Calculations on NaZrSe2 [R-3m, #166] with DFT (r2SCAN) yield a total magnetic moment of 0.00 μB/formula unit.